| Formula | Symmetry | Method | Remark | Result |
|---|---|---|---|---|
| Al3 In2 P5 | C2 | PBEsol | - | volume of the conventional unit cell 444.5 Å³; number of formula units Z 2; volume per atom 22.23 Å³ |
| Cu2 O5 Pd3 | Cccm | r2SCAN+U | - | volume of the conventional unit cell 471.2 Å³; number of atoms in the cell 40 |
| Ca1 Sb9 Sr11 | Iba2 | r2SCAN+rVV10 | - | volume of the conventional unit cell (84 atoms) 2922 Å³ |
| Al3 Bi2 Ga1 P2 | C2 | PBEsol | - | volume of the conventional unit cell (16 atoms) 405.3 Å³; volume per atom 25.33 Å³ |
| Mg2 Pb1 | Fm-3m | SevenNet-0 (machine-learned potential) | - | volume of the conventional unit cell 332.0 Å³; number of atoms in the cell 12 |
| Ca1 K2 Mg2 Te4 | C2/m | r2SCAN | - | volume of the conventional unit cell 628.4 Å³; number of atoms in the cell 18 |
| Mg1 Zr3 | Fmmm | HSE12s | - | volume of the conventional unit cell 361.6 Å³; number of formula units Z 4 |
| Ba1 Sn5 | P6/mmm | revPBE+D3 | - | volume of the conventional unit cell 172.7 Å³; number of atoms in the cell 6; volume per atom 28.79 Å³ |
| ordered In0.5Ga1.5O3 | R3 | PET-OMAD-S (machine-learned potential) | - | volume of the conventional unit cell (hexagonal axes, 30 atoms) 312.7 Å³ |
| C2 Cs2 Pt1 | P-3m1 | PBEsol | - | volume of the conventional unit cell 141.1 Å³; number of atoms in the cell 5; volume per atom 28.22 Å³ |
| antifluorite Rb2S | Fm-3m | r2SCAN+D3(BJ) | - | volume of the conventional unit cell 458.5 Å³; number of atoms in the cell 12 |
| CuZnGa2 | Cmcm | PBEsol | - | volume of the conventional unit cell 242.1 Å³; number of atoms in the cell 16 |
| InGa5Te5Se | Cm | PBE+D3(BJ) | - | volume of the conventional unit cell 709.6 Å³; number of formula units Z 2; volume per atom 29.57 Å³ |
| Nb20 S40 Sc2 Ta1 | P-1 | r2SCAN | - | volume of the conventional unit cell (63 atoms) 1232 Å³ |
| Hf1 S8 Zr3 | I-42m | PBE | - | volume of the conventional unit cell 502.5 Å³; number of formula units Z 2; volume per atom 20.94 Å³ |
| Br1 C1 Cl1 N2 Sr2 | Cm | r2SCAN | - | volume of the conventional unit cell 310.6 Å³; number of formula units Z 2; volume per atom 22.19 Å³ |
| 1T-LiTiS2 | P-3m1 | PBE | - | volume of the conventional unit cell (Z = 1) 64.33 Å³ |
| ordered Ga0.75Al0.25N | Pm | PBEsol | - | volume of the conventional unit cell 89.09 Å³; number of atoms in the cell 8 |
| diamond-cubic Ge | Fd-3m | PBE | - | volume of the conventional unit cell (8 atoms) 193.3 Å³ |
| Ca3 Cl8 Na2 | R-3m | r2SCAN | - | volume of the conventional unit cell (hexagonal axes, 39 atoms) 1105 Å³ |
| SiO2 | Ama2 | r2SCAN | - | volume of the conventional unit cell 363.0 Å³; number of formula units Z 8 |
| Ca3P2 | R-3c | r2SCAN | - | volume of the conventional unit cell (hexagonal axes, 30 atoms) 870.0 Å³; volume per atom 29.00 Å³ |
| Re2N | P63/mmc | r2SCAN | - | volume of the conventional unit cell 68.46 Å³; number of atoms in the cell 6 |
| Ba1 Sn1 | Cmcm | PET-OMAD-S (machine-learned potential) | - | volume of the conventional unit cell (8 atoms) 305.5 Å³; volume per atom 38.18 Å³ |
| Na2 Ni1 Pd2 Se4 | Fmmm | PBEsol | - | volume of the conventional unit cell (36 atoms) 772.5 Å³ |
| Al1 B1 N2 | Pmn21 | LDA | - | volume of the conventional unit cell (8 atoms) 62.32 Å³ |
| UOsTe | F-43m | r2SCAN+rVV10 | - | volume of the conventional unit cell (12 atoms) 279.8 Å³ |
| S2 Te1 Zn3 | P63mc | Stillinger-Weber (force field) | - | volume of the conventional unit cell 274.6 Å³; number of formula units Z 2 |
| TiV2O4 | Fd-3m | r2SCAN+rVV10 | - | volume of the conventional unit cell 602.6 Å³; number of formula units Z 8 |
| zinc-blende Sn0.5Ge0.5 | - | PBE | - | volume of the conventional unit cell 240.2 Å³; number of atoms in the cell 8 |
| Al5 Pt1 | P-3m1 | PBEsol | - | volume of the conventional unit cell (6 atoms) 94.56 Å³ |
| PtCl3I | C2/m | HSE06+D3(BJ) | doubtful | volume of the conventional unit cell (Z = 4) 486.0 Å³; volume per atom 24.30 Å³ |